First-principles data

| crystal | space group | theory | remark | result |
|---|---|---|---|---|
| tetragonal PtK$_{2}$Br$_{6}$ | #128 | PBEsol | - | volume of the unit cell 533.3 Å³; number of formula units Z 2 |
| trigonal Al$_{3}$In$_{3}$As$_{2}$Sb$_{4}$ | #156 | r2SCAN+SOC | - | cell volume 359.9 Å³; number of formula units Z 1 |
| cubic La$_{4}$C$_{9}$ | #220 | r2SCAN+rVV10 | - | cell volume V 813.3 Å³; number of atoms in the cell 52; volume per atom 15.64 Å³ |
| tetragonal CdPb$_{2}$NSb | #123 | SCAN | - | conventional cell volume (5 atoms) 119.1 Å³ |
| tetragonal NiIrMnTi | #131 | r2SCAN | - | unit-cell volume 108.2 Å³; number of formula units Z 2 |
| cubic Ru$_{2}$HfGe | #225 | rev-vdW-DF2 | - | unit cell volume (16 atoms) 244.3 Å³ |
| tetragonal AuTl$_{2}$LiF$_{6}$ | #139 | HSE06 | - | volume of the unit cell (20 atoms) 327.0 Å³; volume per atom 16.35 Å³ |
| ZrRuRhGa | F-43m | TPSS | - | conventional cell volume 246.3 Å³; number of formula units Z 4 |
| B-Ta$_{2}$O$_{5}$ | #15 | PBE0 | - | unit-cell volume 336.2 Å³; number of atoms in the cell 28; volume per atom 12.01 Å³ |
| trigonal IrAgLi$_{2}$Cl$_{6}$ | #164 | PET-OMat-S (machine-learned potential) | - | unit cell volume (10 atoms) 302.1 Å³ |
| V3WO8 | Cmmm | PET-OMat-S (machine-learned potential) | - | cell volume V 264.7 Å³; number of formula units Z 2 |
| Au4ZnGe | Fddd | PBEsol | - | unit cell volume 832.8 Å³; number of atoms in the cell 48; volume per atom 17.35 Å³ |
| cubic Re$_{3}$Ir | #221 | SevenNet-0 (machine-learned potential) | - | cell volume V 59.83 Å³; number of atoms in the cell 4; volume per atom 14.96 Å³ |
| monoclinic ordered Ge$_{0.5}$Sn$_{2.5}$N$_{4}$ | #6 | PET-OMAD-S+D3(BJ) (machine-learned potential) | - | volume of the conventional unit cell (14 atoms) 211.8 Å³ |
| 1T-SnSe2 | P-3m1 | PBE+D3(BJ) | - | unit cell volume (3 atoms) 76.56 Å³ |
| SrNbS3 | Pm-3m | r2SCAN | - | cell volume V 113.2 Å³; number of atoms in the cell 5; volume per atom 22.64 Å³ |
| orthorhombic GaAlZr$_{6}$Se$_{2}$ | #38 | PBEsol | - | unit cell volume 414.0 Å³; number of formula units Z 2 |
| monoclinic Al$_{2}$ZnMgSb$_{2}$Te$_{2}$ | #4 | r2SCAN | - | unit cell volume 484.5 Å³; number of formula units Z 2 |
| BaAcMgTaO6 | I-4 | r2SCAN | - | unit cell volume (20 atoms) 267.8 Å³; volume per atom 13.39 Å³ |
| rhombohedral AlLiPBr | #160 | PBEsol | - | cell volume (hexagonal axes, 12 atoms) 291.7 Å³; volume per atom 24.30 Å³ |
| monoclinic ZnCd$_{3}$Se$_{3}$Te | #8 | HSE06 | - | unit cell volume 463.4 Å³; number of formula units Z 2 |
| trigonal AlGa$_{3}$AsSb$_{3}$ | #156 | SevenNet-l3i5 (machine-learned potential) | - | unit-cell volume 226.8 Å³; number of formula units Z 1; volume per atom 28.35 Å³ |
| rhombohedral Fe$_{3}$PdIr$_{3}$ | #146 | PET-OMat-S (machine-learned potential) | - | unit cell volume (hexagonal axes) 286.0 Å³; number of formula units Z 3 |
| hexagonal Ni$_{6}$GeSi$_{2}$ | #189 | HISS | doubtful: it relaxed to a cell whose proportions differ from the given one's by over 8% | cell volume V (Z = 1) 98.64 Å³; volume per atom 10.96 Å³ |